Task: estimate the rigid-ion Morse (force field) result for germanium oxide (Fm-3m).
Answer: cell volume (12 atoms) 107.3 Å³